Computed values

compound, space group, system, functional, remark, result
Sn3TiO8, #71, Nb(Ti), HSE06, further charges may be stable, (+/0) donor level above the valence band 2.97 eV; (+/0) donor level below the conduction band 0.81 eV
AlMoSi, #153, -, r2SCAN, -, C11 374 GPa; C12 80.5 GPa; C13 90.7 GPa; C33 447 GPa; C44 107 GPa; C15 -4.7 GPa
Cu4BaO4, #125, -, r²SCAN+U, -, Ba-5d N(EF) per eV per Ba atom 0.030; Cu-3d N(EF) per eV per Cu atom 0.30; O-2p N(EF) per eV per O atom 0.38
AlGaSb2(110)–Zn interface, -, -, r²SCAN with HSE06 band edges, this method failed a lab check: a barrier's change between two contacts on one III–V crystal; this method failed a lab check: a barrier's change between two nitrides or other such compounds on Si or Ge, electron Schottky barrier 0.50 eV; hole Schottky barrier 0.35 eV